{"compound": "PdCu3Ga8", "space_group": "Pm-3m, cubic", "method": "DFT (r2SCAN)", "nearest neighbours (Cu–Ga) [Å]": 2.49, "nearest neighbours (Pd–Ga) [Å]": 2.56}
{"compound": "Rb3Y2ZrS6", "space_group": "C2/m", "method": "r2SCAN+rVV10", "nearest neighbours (Zr–S) [Å]": 2.64, "nearest neighbours (Y–S) [Å]": 2.75, "nearest neighbours (Rb–S) [Å]": 3.24}
{"compound": "BaPtSn3", "space_group": "I4mm, tetragonal", "method": "DFT (r2SCAN)", "nearest neighbours (Pt–Sn) [Å]": 2.65, "nearest neighbours (Ba–Sn) [Å]": 3.61}
{"compound": "NbPdPt", "space_group": "Imm2", "method": "DFT (r2SCAN)", "nearest neighbours (Nb–Pt) [Å]": 2.79, "nearest neighbours (Pd–Pt) [Å]": 2.80}
{"compound": "TiV5Ru6", "space_group": "Immm, orthorhombic", "method": "DFT (r2SCAN)", "nearest neighbours (Ti–Ru) [Å]": 2.58, "nearest neighbours (V–Ru) [Å]": 2.58}
{"compound": "Ra2ZnAs2", "space_group": "Ibam, orthorhombic", "method": "r2SCAN+rVV10", "nearest neighbours (Zn–As) [Å]": 2.60, "nearest neighbours (Ra–Zn) [Å]": 3.33}
{"compound": "Ni3Pt7", "space_group": "C2/m, monoclinic", "method": "DFT (r2SCAN)", "nearest neighbours (Ni–Pt) [Å]": 2.61}
{"compound": "CdFeCl14", "space_group": "P1", "method": "r2SCAN+rVV10", "nearest neighbours (Cl–Cl) [Å]": 2.01, "nearest neighbours (Fe–Cl) [Å]": 2.16, "nearest neighbours (Cd–Cl) [Å]": 2.42}
{"compound": "CoRuRh2Ir4", "space_group": "P2/m, monoclinic", "method": "DFT (r2SCAN)", "nearest neighbours (Co–Ir) [Å]": 2.64, "nearest neighbours (Ru–Ir) [Å]": 2.64, "nearest neighbours (Rh–Rh) [Å]": 2.68}
{"compound": "ordered SrMg0.25Zn0.75", "space_group": "P4/mmm, tetragonal", "method": "DFT (r2SCAN)", "nearest neighbours (Sr–Zn) [Å]": 3.38, "nearest neighbours (Sr–Mg) [Å]": 3.48}
{"compound": "Ca8Rh2Pd", "space_group": "Cm, monoclinic", "method": "DFT (r2SCAN)", "nearest neighbours (Ca–Rh) [Å]": 2.84, "nearest neighbours (Ca–Pd) [Å]": 3.02}
{"compound": "K2LiMgCl5", "space_group": "Cmc21, orthorhombic", "method": "r2SCAN+rVV10", "nearest neighbours (Li–Cl) [Å]": 2.25, "nearest neighbours (Mg–Cl) [Å]": 2.42, "nearest neighbours (K–Cl) [Å]": 3.02}
{"compound": "CsPuF4", "space_group": "Pnma, orthorhombic", "method": "r2SCAN+U", "nearest neighbours (Pu–F) [Å]": 2.28, "nearest neighbours (Cs–F) [Å]": 2.84}
{"compound": "Rb3KCu2Sb2", "space_group": "Pm, monoclinic", "method": "r2SCAN+rVV10", "nearest neighbours (Cu–Sb) [Å]": 2.49, "nearest neighbours (Rb–Cu) [Å]": 3.59, "nearest neighbours (Rb–K) [Å]": 3.59}
{"compound": "V2IrN", "space_group": "R-3m, rhombohedral", "method": "DFT (r2SCAN)", "nearest neighbours (V–N) [Å]": 1.97, "nearest neighbours (V–Ir) [Å]": 2.70}
{"compound": "Pd3Au", "space_group": "Pmmn, orthorhombic", "method": "DFT (r2SCAN)", "nearest neighbours (Pd–Pd) [Å]": 2.76, "nearest neighbours (Pd–Au) [Å]": 2.78}